Calculations on CoLi2O2Se2Sr2 (I4/mmm) with hybrid DFT (HSE06) (remark: another spin order may be lower) yield a net moment of 2.68 μB/formula unit.
With r²SCANh, we obtain for CuGdOSe (P4/nmm) (remark: other calculations of this phase find no net moment) a total magnetic moment of 7.0 μB per formula unit.
With DFT-PBEsol, we obtain for C4NbV4 (I4/m) a net moment of 0.00 μB/formula unit.
Calculations on MnCo (Pm-3m) with MGGAC yield a magnetic moment per formula unit of 4.09 μB.
Calculations on Ge2O6Te (P31m) with r²SCAN+D4 yield a total magnetic moment per formula unit of 0.00 μB.
Calculations on Heusler MnNi2Si with optB86b-vdW yield a total spin moment of 3.68 μB per formula unit.
With DFT (r2SCAN), we obtain for Cu3Ir2Ti4 (P-3m1) a magnetic moment of 0.00 μB/formula unit.
With r²SCAN+rVV10, we obtain for AgBrCl6 (R-3) a total spin moment per formula unit of 0.00 μB.
With r²SCAN+rVV10, we obtain for Li5CuBi2 (I-42d) a total magnetic moment of 0.00 μB/formula unit.
With r²SCAN+U, we obtain for F5K2NaOV (I4mm) (remark: the magnetic order is undecided) a net moment per formula unit of 1.0 μB.
Calculations on LaMn2NSn2 (Cmmm) with DFT-PBEsol yield a magnetic moment of 0.00 μB per formula unit.
Calculations on Ba2CrO5SV (I4mm) with OFR2 (remark: not the ground state) yield a total magnetic moment of 3.0 μB/formula unit.
Calculations on HfIn2Zr9 (Amm2) with DFT (r2SCAN) yield a magnetic moment per formula unit of 0.00 μB.
With DFT (r2SCAN), we obtain for GdCu18In8Ga9O36 (P-3m1) (remark: the magnetic order is undecided) a net magnetic moment of 7.00 μB per formula unit.
Calculations on CaZn2Ge2 (I4/mmm) with DFT (r2SCAN) yield a net magnetic moment of 0.00 μB per formula unit.
With r²SCAN+D4, we obtain for sulphuryl chloride (Fdd2) a net moment per formula unit of 0.00 μB.